{"compound": "YScTeSe", "space_group": "R3m", "method": "DFT (r2SCAN)", "ε′(633 nm)": -3.4, "dielectric loss factor ε″ at 633 nm wavelength": 7.6}